According to r²SCAN, Ag$_{6}$InGa$_{2}$ (P$\bar{1}$, #2) has a unit-cell volume of 161.1 Å³ and a number of formula units Z of 1.
According to r²SCAN, scheelite-type PbWO$_{4}$ has a unit-cell volume (24 atoms) of 362.4 Å³.
According to OFR2, monoclinic PbSSe₂TeZn₃ (Cm, monoclinic) has a unit-cell volume (Z = 2) of 401.7 Å³.
At the r²SCAN level, NaLiThS$_{3}$ (P2$_{1}$/m, #11) shows a unit-cell volume of 276.7 Å³ and a number of formula units Z of 2.